DFT results

a learned potential, quasi-harmonic to first order, on a structure that the potential relaxed and DFT didn't gives Mo3Te3Tl (P63/m) an orientationally averaged coefficient of linear thermal expansion α at 300 K from a machine-learned interatomic potential of 18.6 ppm/K, an average Grüneisen parameter at 300 K from a machine-learning potential of 1.35, a (∂P/∂T)_V at 300 K from a machine-learned interatomic potential of 2.13 MPa/K, a linear thermal expansion coefficient along the a axis at 300 K from a machine-learning potential of 25.0 ppm/K, an αb (300 K, MLIP) of 25.0 ppm/K and a MLIP-predicted c-axis CTE at 300 K of 5.8 ppm/K.

a learned potential, quasi-harmonic to first order, on a structure that the potential relaxed and DFT didn't predicts that GdCo4B4 (P42/nmc) has an orientationally averaged coefficient of linear thermal expansion α at 300 K from a machine-learned interatomic potential of 6.9 ppm/K, an average coefficient of linear thermal expansion between 300 and 1000 K from a machine-learned interatomic potential of 8.3 ppm/K, an average Grüneisen parameter at 300 K from a machine-learning potential of 1.36, a (∂P/∂T)_V at 300 K from a machine-learned interatomic potential of 4.53 MPa/K, a linear thermal expansion coefficient along the a axis at 300 K from a machine-learning potential of 7.1 ppm/K and an αb (300 K, MLIP) of 7.1 ppm/K.

a learned potential, quasi-harmonic to first order, on a structure that the potential relaxed and DFT didn't gives Br12Li4MnZr2 (C2/m) an orientationally averaged coefficient of linear thermal expansion α at 300 K from a machine-learned interatomic potential of 32.5 ppm/K, an average Grüneisen parameter at 300 K from a machine-learning potential of 1.16 and a (∂P/∂T)_V at 300 K from a machine-learned interatomic potential of 1.78 MPa/K.

a learned potential, quasi-harmonic to first order, on a structure that the potential relaxed and DFT didn't gives Ag2AsCa2Sb (P3m1) an orientationally averaged coefficient of linear thermal expansion α at 300 K from a machine-learned interatomic potential of 25.6 ppm/K, an average Grüneisen parameter at 300 K from a machine-learning potential of 2.40, a (∂P/∂T)_V at 300 K from a machine-learned interatomic potential of 4.16 MPa/K, a linear thermal expansion coefficient along the a axis at 300 K from a machine-learning potential of 2.5 ppm/K, an αb (300 K, MLIP) of 2.5 ppm/K and a MLIP-predicted c-axis CTE at 300 K of 71.9 ppm/K.

a learned potential, quasi-harmonic to first order, on a structure that the potential relaxed and DFT didn't gives InRuTb2 (Fm-3m) an orientationally averaged coefficient of linear thermal expansion α at 300 K from a machine-learned interatomic potential of 10.6 ppm/K, an average coefficient of linear thermal expansion between 300 and 1000 K from a machine-learned interatomic potential of 10.7 ppm/K, an average Grüneisen parameter at 300 K from a machine-learning potential of 1.61, a (∂P/∂T)_V at 300 K from a machine-learned interatomic potential of 2.89 MPa/K, a linear thermal expansion coefficient along the a axis at 300 K from a machine-learning potential of 10.6 ppm/K and an αb (300 K, MLIP) of 10.6 ppm/K.

a learned potential, quasi-harmonic to first order, on a structure that the potential relaxed and DFT didn't predicts that TiP2S6 (Fdd2) has an orientationally averaged coefficient of linear thermal expansion α at 300 K from a machine-learned interatomic potential of 9.9 ppm/K, an average coefficient of linear thermal expansion between 300 and 1000 K from a machine-learned interatomic potential of 10.6 ppm/K, an average Grüneisen parameter at 300 K from a machine-learning potential of 0.31, a (∂P/∂T)_V at 300 K from a machine-learned interatomic potential of 0.45 MPa/K, a linear thermal expansion coefficient along the a axis at 300 K from a machine-learning potential of 16.4 ppm/K and an αb (300 K, MLIP) of 8.4 ppm/K.

a learned potential, quasi-harmonic to first order, on a structure that the potential relaxed and DFT didn't gives CIr3Zr5 (P63/mcm) an orientationally averaged coefficient of linear thermal expansion α at 300 K from a machine-learned interatomic potential of 8.2 ppm/K, an average coefficient of linear thermal expansion between 300 and 1000 K from a machine-learned interatomic potential of 8.6 ppm/K, an average Grüneisen parameter at 300 K from a machine-learning potential of 2.06, a (∂P/∂T)_V at 300 K from a machine-learned interatomic potential of 4.55 MPa/K, a linear thermal expansion coefficient along the a axis at 300 K from a machine-learning potential of 5.0 ppm/K and an αb (300 K, MLIP) of 5.0 ppm/K.

PET-OMat, quasi-harmonic to first order (on a structure that the potential relaxed and DFT didn't) gives Yb2NiAg2Zn4 (Cm) an orientationally averaged coefficient of linear thermal expansion α at 300 K from a machine-learned interatomic potential of 18.7 ppm/K and an average Grüneisen parameter at 300 K from a machine-learning potential of 2.09.

a learned potential, quasi-harmonic to first order, on a structure that the potential relaxed and DFT didn't predicts that B2BeC2 (Cc) has an orientationally averaged coefficient of linear thermal expansion α at 300 K from a machine-learned interatomic potential of 3.8 ppm/K, an average coefficient of linear thermal expansion between 300 and 1000 K from a machine-learned interatomic potential of 6.3 ppm/K, an average Grüneisen parameter at 300 K from a machine-learning potential of 0.66 and a (∂P/∂T)_V at 300 K from a machine-learned interatomic potential of 1.55 MPa/K.

a learned potential, quasi-harmonic to first order, on a structure that the potential relaxed and DFT didn't gives HfOs (Pm-3m) an orientationally averaged coefficient of linear thermal expansion α at 300 K from a machine-learned interatomic potential of 5.3 ppm/K, an average coefficient of linear thermal expansion between 300 and 1000 K from a machine-learned interatomic potential of 5.5 ppm/K, an average Grüneisen parameter at 300 K from a machine-learning potential of 1.60, a (∂P/∂T)_V at 300 K from a machine-learned interatomic potential of 3.72 MPa/K, a linear thermal expansion coefficient along the a axis at 300 K from a machine-learning potential of 5.3 ppm/K and an αb (300 K, MLIP) of 5.3 ppm/K.

PET-OMat, quasi-harmonic to first order, on a structure that the potential relaxed and DFT didn't predicts that TbThW2C3 (Cm) has an orientationally averaged coefficient of linear thermal expansion α at 300 K from a machine-learned interatomic potential of 5.7 ppm/K, an average coefficient of linear thermal expansion between 300 and 1000 K from a machine-learned interatomic potential of 6.6 ppm/K, an average Grüneisen parameter at 300 K from a machine-learning potential of 1.28 and a (∂P/∂T)_V at 300 K from a machine-learned interatomic potential of 2.76 MPa/K.

PET-OMat, quasi-harmonic to first order (on a structure that the potential relaxed and DFT didn't) gives F6InV (Imma) an orientationally averaged coefficient of linear thermal expansion α at 300 K from a machine-learned interatomic potential of 0.2 ppm/K, an average coefficient of linear thermal expansion between 300 and 1000 K from a machine-learned interatomic potential of 1.8 ppm/K, an average Grüneisen parameter at 300 K from a machine-learning potential of 0.02, a linear thermal expansion coefficient along the a axis at 300 K from a machine-learning potential of -1.5 ppm/K, an αb (300 K, MLIP) of 0.8 ppm/K and a MLIP-predicted c-axis CTE at 300 K of 1.4 ppm/K.